DFT results

## CoNiPd6 (No. 123)
r²SCAN results
energy above hull (E_hull): 41 meV per atom
E_coh: 4.23 eV/atom
electronic density of states at the Fermi level N(EF): 1.14 per eV per atom
γ_band: 21.60 mJ/(mol K²)
theoretical density: 11.11 g/cm^3

## Sr2NiGe3 (No. 25)
r²SCAN results
energy above hull (E_hull): 22 meV per atom
E_coh: 3.91 eV/atom
electronic density of states at the Fermi level N(EF): 0.39 per eV per atom
γ_band: 5.52 mJ/(mol K²)
theoretical density: 5.30 g/cm^3

## Zr4Ni3As8 (No. 115)
r²SCAN results
energy above hull (E_hull): 15 meV per atom
E_coh: 4.82 eV/atom
electronic density of states at the Fermi level N(EF): 0.28 per eV per atom
γ_band: 10.1 mJ/(mol K²)
theoretical density: 7.40 g/cm^3

## BaSm2PtO5 (No. 127)
r²SCAN results
heat capacity Cv at 50 K: 48.6 J/(mol K)
heat capacity Cv at 100 K: 105.3 J/(mol K)
heat capacity Cv at 200 K: 162.9 J/(mol K)
heat capacity Cv at 298 K: 189.0 J/(mol K)
heat capacity Cv at 600 K: 213.3 J/(mol K)
heat capacity Cv at 1000 K: 220.5 J/(mol K)

## rhombohedral BiI3 (R-3)
r2SCAN+rVV10 results
entropy of lattice vibrations at 50 K: 60.0 J/(mol K)
entropy of lattice vibrations at 100 K: 116.0 J/(mol K)
entropy of lattice vibrations at 200 K: 181.2 J/(mol K)
entropy of lattice vibrations at 298 K: 220.0 J/(mol K)
entropy of lattice vibrations at 600 K: 289.6 J/(mol K)
entropy of lattice vibrations at 1000 K: 340.4 J/(mol K)
lab value: standard entropy 53.7 cal/(mol K) (AsI3 type, 298 K)

## Ca3Am2Sb3O14 (C2/m)
r²SCAN results
energy above hull (E_hull): 0.0 meV per atom
E_coh: 5.22 eV/atom
electronic density of states at the Fermi level N(EF): 0.23 per eV per atom
γ_band: 12.1 mJ/(mol K²)
theoretical density: 6.86 g/cm^3
formation energy per atom including spin-orbit coupling: -2.593 eV/atom

## Zr5Sb3As (No. 193), element: Sb
PBEsol, harmonic, at constant volume results
constant-volume heat capacity at 298 K (PBEsol, harmonic approximation): 213.3 J/(mol K)

## Zn2OSe (I-42d)
r²SCAN results
heat capacity Cv at 50 K: 24.0 J/(mol K)
heat capacity Cv at 100 K: 51.6 J/(mol K)
heat capacity Cv at 200 K: 78.4 J/(mol K)
heat capacity Cv at 298 K: 88.4 J/(mol K)
heat capacity Cv at 600 K: 96.8 J/(mol K)
heat capacity Cv at 1000 K: 98.8 J/(mol K)

## VSeTe (No. 164)
PBEsol+DMFT results
linear specific heat coefficient γ: 18.519 mJ/(mol K²)

## MgTaRh2 (No. 225)
PBEsol+DMFT results
linear specific heat coefficient γ: 7.892 mJ/(mol K²)

## ZrTiSnC (P63mc)
r²SCAN results
energy above hull (E_hull): 31 meV per atom
E_coh: 6.12 eV/atom
electronic density of states at the Fermi level N(EF): 0.43 per eV per atom
γ_band: 4.00 mJ/(mol K²)
theoretical density: 6.80 g/cm^3
formation energy per atom including spin-orbit coupling: -0.809 eV/atom

## LiAgCu4Ga2S8 (No. 38), biaxially strained by -1% in the (010) plane
PBEsol+DMFT results
linear specific heat coefficient γ: 26.29 mJ/(mol K²)